{"formula": "Ba2SrBN3", "sg": "P4/mmm", "xc": "r2SCAN+rVV10", "magnetic moment [μB/formula unit]": 0.00}
{"formula": "MgCd2CuO4", "sg": "Cmmm", "xc": "TPSS", "remark": "another spin order may be lower", "magnetic moment [μB/formula unit]": 1.00}
{"formula": "Y4Ge2Sb", "sg": "I-42d", "xc": "r²SCAN", "magnetic moment [μB/formula unit]": 0.95}
{"formula": "HfNiBe", "sg": "Pnma", "xc": "PBEsol", "magnetic moment [μB/formula unit]": 0.00}
{"formula": "Cs2K3IrO6", "sg": "C2/m", "xc": "r²SCAN", "magnetic moment [μB/formula unit]": 0.00}
{"formula": "Nb3VSe6", "sg": "P6322", "xc": "r2SCAN+rVV10", "remark": "the magnetic order is undecided", "magnetic moment [μB/formula unit]": 2.03}
{"formula": "V3MnRu4", "sg": "Pmmm", "xc": "r²SCAN", "magnetic moment [μB/formula unit]": 0.00}
{"formula": "LuOs2Ge2", "sg": "I4/mmm", "xc": "r²SCAN", "magnetic moment [μB/formula unit]": 0.00}
{"formula": "LaRh3C", "sg": "Pm-3m", "xc": "r²SCAN", "magnetic moment [μB/formula unit]": 0.00}
{"formula": "epsilon-Fe2N-type divanadium carbide", "xc": "r²SCAN", "magnetic moment [μB/formula unit]": 0.00}
{"formula": "Zr3Si2B4", "sg": "Cmmm", "xc": "PBE", "magnetic moment [μB/formula unit]": 0.00}
{"formula": "Na3BiCo2O6", "sg": "C2/m", "xc": "r²SCAN", "remark": "another spin order may be lower", "magnetic moment [μB/formula unit]": 6.0}